Simulation summary

compound, symmetry, method, result
NaBeAsO4, I-4, r2SCAN, field gradient Vzz (Na) 1.19 ×10²¹ V/m²; field gradient's asymmetry (Na) 0.00; quadrupole coupling size (Na) 2.99 MHz; highest NQR line (Na) 1.49 MHz; field gradient Vzz (Be) 0.078 ×10²¹ V/m²; field gradient's asymmetry (Be) 0.00
Cd2MnPaO6, P-1, HSE06, calculated band gap 3.13 eV